compound, symmetry, system, method, remark, result
TaW3S8, "Imm2, #44", "P substituting for S (site 4 of 4), 1 in 16", HISS, -, density of states within about 0.4 eV of the Fermi level 0.170 states/eV per atom
Co2PtNiAlSi, "I2_12_12_1, #24", -0.5% biaxial strain in the (100) plane, SG4, -, "density of states within about 0.4 eV of the Fermi level 0.987 states/eV per atom; energy relative to the unstrained cell 0.575 meV/atom; mean in-plane stress, positive in tension -1.331 GPa"
Lu2Ir2O7 pyrochlore, -, "neutral vacant O site (next to 2 Ir), 44-atom cell", optPBE-vdW, -, density of states within about 0.4 eV of the Fermi level 0.503 states/eV per atom
ordered Zr2Te0.25Se0.5S0.25, "Cm, #8", 1 + 1 superlattice, DFT-PBEsol, -, density of states within about 0.4 eV of the Fermi level 0.581 states/eV per atom
ScCr2Pd9, "P4/mmm, #123", "neutral vacant Pd site (site 3 of 4), 48-atom cell", mTASK, not the ground state, density of states within about 0.4 eV of the Fermi level 0.881 states/eV per atom; spin polarisation near the Fermi level 39.74 %; largest spin moment on one atom 3.955 μB
Nb5Se4, "I4/m, #87", "Ni substituting for Nb (7-fold site), 1 in 15", DFT-PBEsol, -, density of states within about 0.4 eV of the Fermi level 0.497 states/eV per atom
HfZr5C3N3, "Cm, #8", -3.6% biaxial strain in the (001) plane, DFT-PBEsol, -, "density of states within about 0.4 eV of the Fermi level 0.300 states/eV per atom; energy relative to the unstrained cell 55.07 meV/atom; mean in-plane stress, positive in tension -21.29 GPa"
Fe2CoGa, "P4/mmm, #123", "Pd substituting for Co, 1 in 8", DFT-r2SCAN, -, density of states within about 0.4 eV of the Fermi level 0.512 states/eV per atom; spin polarisation near the Fermi level -30.87 %; net spin moment of the cell 53.25 μB; largest spin moment on one atom 2.817 μB